First-principles data

HSE06 run on Rb4Zr6CCl18 (C2/m), (010) surface, ending in Cl over 2 Cl, from the bulk band edges finished: surface electron affinity = 3.17 eV
r2SCAN run on tetragonal AlGaTeO6 (P42nm, tetragonal), (110) slab, outermost layer 3 O, subsurface Ga2Al2Te2O6, from the bulk band edges finished: surface electron affinity = 5.82 eV
HSE06 run on BaCa2(CO3)2F2 (Cmcm), (110) surface, ending in half a plane of Ba over 2 O, from the bulk band edges finished: surface electron affinity = -0.47 eV
HSE06 run on rhombohedral GaCrB2O6 (R-3, rhombohedral), (11-20) slab, outermost layer O, subsurface 2 O, from the bulk band edges finished: surface electron affinity = 3.45 eV
r2SCAN+rVV10 run on orthorhombic ZnSrBaAs2 (Cmc21, orthorhombic), (010) slab, outermost layer Ba, subsurface As, from the bulk band edges finished: surface electron affinity = 1.71 eV
HSE06 run on tetragonal spinel NbZnLiO4, (110) slab, outermost layer a half layer of Zn, subsurface Li2O2, from the bulk band edges finished: surface electron affinity = 2.95 eV
r2SCAN run on orthorhombic CdSiN2 (Pna21, orthorhombic), (010) slab, outermost layer N, subsurface CdSi, from the bulk band edges finished: surface electron affinity = 3.78 eV
HSE06 run on B2CS (I-42d), (102) surface, ending in B over B2C2S2, from the bulk band edges finished: surface electron affinity = 3.72 eV